InOBr (Pmmn), at 300 K by r²SCAN+rVV10 → median group speed of heat-carrying modes in the direction of best heat conduction 2.1 km s⁻¹, median relaxation time of heat-carrying phonons along the highest-κ direction 7.6 ps
a-Ta0.75Ti0.15Ba0.1O2.275 by r²SCAN+rVV10 (remark: a learned potential made the glass) → harmonic specific heat at 500 K 0.374 J/(g K), harmonic specific heat at 600 K 0.388 J/(g K)
La/InP(110) stack by r²SCAN with HSE06 band edges (remark: this method failed a lab check: a barrier's change between two contacts on one III–V crystal; this method failed a lab check: a barrier's change between two nitrides or other such compounds on Si or Ge) → Schottky barrier height for electrons 0.21 eV, Schottky barrier height for holes 1.13 eV
double perovskite TiCoPr2O6 by HSE06 hybrid DFT (remark: 4f moments left out) → largest sphere-integrated Co moment magnitude 2.62 Bohr magnetons
NiRhO3 (R3c) by r2SCAN meta-GGA → density 7.10 g/cm3, crystal binding energy relative to isolated atoms 4.74 eV atom⁻¹, density of states at the Fermi level 0.196 per eV per atom
CdAg2SiTe4 (I-42m, no. 121) by r²SCAN+rVV10 shifted to the HSE06 gap → calculated absorption onset relative to the band gap 0.07 eV, absorption threshold for vertical transitions at α = 10 μm⁻¹ 2.03 eV, direct-transition absorption coefficient α(589 nm) 14 per μm, ideal PCE at 0.5 μm absorber thickness (direct transitions only) 30.1 %
ordered CaZn2Si1.5Ge0.5 (Amm2, no. 38) by DFT (PBEsol) (remark: doubtful: it relaxed to a cell whose proportions differ from the given one's by over 8%) → DOS within ~0.4 eV of EF 0.250 states/eV per atom, maximum zone-centre phonon frequency ω_max of the modelled cell 443.5 cm^-1, ΔH_mix relative to CaZn2Si2 (I4/mmm) and CaZn2Ge2 (I4/mmm) 1.726 meV per atom
beta-Ga2O3 (C2/m), Fe on Ga's site next to In on Ga's site by HSE06 hybrid DFT (remark: another spin is within 0.1 eV) → magnetic moment (q = +1) 4 Bohr magnetons
ScVO4 (P2/c) by r2SCAN meta-GGA → K/G 3.57, longitudinal speed of sound 7.08 km s⁻¹, shear sound velocity 3.20 km s⁻¹, average acoustic velocity 3.61 km s⁻¹, Debye temp. 495 K, theoretical minimum κL 1.6 W m-1 K-1
Fm-3m ZrO2(111) on Immm Na2PtO2(001) by r²SCAN+rVV10 with HSE06 band edges → valence-band edge of ZrO2 above that of Na2PtO2 -1.84 eV, conduction-band edge of ZrO2 above that of Na2PtO2 -0.04 eV
Rb2PbTe2 (Ibam), (211) surface by r2SCAN meta-GGA → surface energy per unit area 0.15 J m-2
PdCs2I6 (Fm-3m, no. 225) by r²SCAN+rVV10 → Cs 5p electron count per atom (filled states) 6.0, centre of gravity of the occupied Cs 5p states with respect to the Fermi energy -7.43 eV, Pd 4d electron count per atom (filled states) 8.9, centre of gravity of the occupied Pd 4d states with respect to the Fermi energy -3.65 eV, I 5p electron count per atom (filled states) 5.3, centre of gravity of the occupied I 5p states with respect to the Fermi energy -1.65 eV
Nb13CuO33 (C2/m, no. 12), hole carriers by HSE06 with spin–orbit coupling (remark: The holes are so heavy that they may hop rather than move in bands, which the calculation assumes) → Seebeck coefficient (1e+18 cm⁻³ doping, 900 K) 669 μV/K, Seebeck coefficient (1e+19 cm⁻³ doping, 900 K) 471 μV/K, Seebeck coefficient (1e+20 cm⁻³ doping, 900 K) 270 μV/K, Seebeck coefficient (1e+21 cm⁻³ doping, 900 K) 45 μV/K
a-Ge–Sb–Te (14.3 at.% Ge, 28.6 at.% Sb and 57.1 at.% Te) by r²SCAN+rVV10 (remark: a learned potential made the glass) → density 5.80 g/cm3
GaTiSb (P4/nmm, no. 129) by r2SCAN meta-GGA → Sb 5s electron count per atom (filled states) 1.6, centre of gravity of the occupied Sb 5s states with respect to the Fermi energy -9.32 eV, Sb 5p electron count per atom (filled states) 3.5, centre of gravity of the occupied Sb 5p states with respect to the Fermi energy -2.87 eV
Sc4BBr2Cl3 (C2/m, no. 12) by r2SCAN meta-GGA → wavelength of the reflectance dip 430 nm, reflectivity at the dip 15 %
Sc4As2PS (P2/m) by r2SCAN meta-GGA → electron-phonon resistivity at 300 K 16.0 μΩ cm
IrY3O6 (R-3, no. 148), Ir_Y center, in the growth that favours it most by r²SCAN with HSE06 band edges → E_form at the VBM (q = +1) 1.57 eV, E_form at the VBM (q = 0) 2.68 eV, E_form at the VBM (q = -1) 3.80 eV, E_form at the VBM (q = -2) 5.75 eV, E_form at the VBM (q = -3) 8.73 eV, E_form at the VBM (q = -4) 11.01 eV
CdS (Cm, no. 8), In_Cd center (site 6 of 6), 1 in 18 by HSE06 hybrid DFT (remark: doubtful: the k-mesh, or the interpolation on it, may be too coarse) → substitution energy 1.17 eV
Au5Mn3 (P4/mmm, no. 123) by r2SCAN meta-GGA → electronic density of states N(EF) with SO coupling 0.35 per eV per atom
CuAg2Br6 (P2_1/c, no. 14) by r²SCAN+U+rVV10 → density of states at the Fermi energy 0.063 per eV per atom
SnBiBa2S5 (Cmc2_1, no. 36) by r²SCAN+rVV10 → plasma frequency ωp 2.31 eV, rms Fermi velocity ⟨v_F²⟩^(1/2) 5.64 ×10⁵ m/s, electrical resistivity times electron MFP 69.4 ×10⁻¹⁶ Ω m², minimum plasma energy ħω_p 0.20 eV, ωp,max 3.96 eV, resistivity scaling figure of merit ρλ for the best axis 24.8 ×10⁻¹⁶ Ω m²
GaMnCs2S4 (Fddd, no. 70) by r²SCAN+rVV10 shifted to the HSE06 gap → n(0) 2.15, ε_inf 4.64, index of refraction at 589 nm 2.10, long-wavelength birefringence 0.240, birefringence (λ = 589 nm) 0.781, absorption threshold for vertical transitions at α = 1 μm⁻¹ 1.13 eV
Sb-for-Si substitution at the TiSi2(010)/Si(001) interface, TiSi2 in the C54 phase, 1.35×10¹⁴ per cm² by r2SCAN meta-GGA (remark: an idealized interface; this method failed its lab check) → barrier height for electrons (ΦB,n) 0.17 eV, p-type SBH 0.61 eV